Simulation summary

* Pb(001)/RhSi(110): r²SCAN+rVV10 interface separation energy 1.24 J/m², W$_{ad}$ (capped at 2γ_metal) 0.93 J/m², equilibrium wetting angle θ$_{eq}$ 0 deg, equilibrium interface separation d$_{eq}$ 2.04 Å
* olivine-type Ca$_{2}$GeS$_{4}$: r²SCAN+rVV10 Ca-projected mean phonon frequency 179 cm^-1, Ge-projected mean phonon frequency 212 cm^-1, S-projected mean phonon frequency 235 cm^-1
* ZnBr2 (I41/acd), at 300 K: r²SCAN+rVV10 cubic anharmonic force as a percentage of the harmonic force at classical thermal displacements 23, Γ$_{4ph}$ as a percentage of Γ$_{total}$ for heat-carrying phonons 15, 100 × κ$_{C}$/(κ$_{P}$ + κ$_{C}$) 31
* rhombohedral Eu$_{3}$Pd$_{2}$ (R$\bar{3}$, rhombohedral): DFT (r2SCAN) ΔH$_{f}$ -0.6 eV per atom
* tetragonal Rh$_{5}$Zn (P4/mmm, tetragonal): DFT (r2SCAN) absorption cross section per unit volume of a small sphere in water from 400 to 700 nm 7.9 μm²/μm³, absorption cross section per unit volume of a small sphere in water from 700 to 1350 nm 1.9 μm²/μm³
* C12H14N2OS (P-1): r²SCAN+rVV10 C$_{24}$ 7.3 GPa, C$_{25}$ 0.4 GPa, C$_{26}$ -3.5 GPa, C$_{34}$ 1.1 GPa, C$_{35}$ 3.1 GPa, C$_{36}$ 1.2 GPa
* trigonal MgZnSe$_{2}$ (P3m1, trigonal): r²SCAN+rVV10 single-axis rms displacement u$_{rms}$ (Mg, 0 K) 0.060 Å, single-axis rms displacement u$_{rms}$ (Zn, 0 K) 0.050 Å, single-axis rms displacement u$_{rms}$ (Se, 0 K) 0.045 Å
* monoclinic Pd$_{7}$Cu$_{2}$Zn$_{2}$ (C2/m, monoclinic): DFT (r2SCAN) plasma frequency 3.74 eV, root mean square (RMS) electron velocity on the Fermi surface 4.39 ×10⁵ m/s, figure of merit ρ$_{0λ}$ 16.9 ×10⁻¹⁶ Ω m², plasma frequency along the direction where it is lowest 3.46 eV, highest plasma frequency ω$_{p}$ in any direction 4.04 eV, product of bulk resistivity and mean free path (ρ$_{0λ}$) along the optimal axis 14.8 ×10⁻¹⁶ Ω m²